Calculated properties

| crystal | symmetry | theory | calculated band gap [eV] |
|---|---|---|---|
| Pb₂Cd₂S₂SeTe | Amm2 | DFT-HSE06 | 1.13 |